Simulation summary

| compound | space group | theory | DOS within ~0.2 eV of EF [states/eV per atom] | shear modulus (VRH average) [GPa] | Young's modulus E in the Hill approximation [GPa] | Poisson's ratio (Voigt–Reuss–Hill average) | isotropic aggregate VP [km/s] | transverse wave speed cT in a polycrystalline solid [km/s] |
|---|---|---|---|---|---|---|---|---|
| CaB2C2 | Pnnm | DFT-LDA | 0.097 | 111.6 | 262.3 | 0.175 | 10.24 | 6.430 |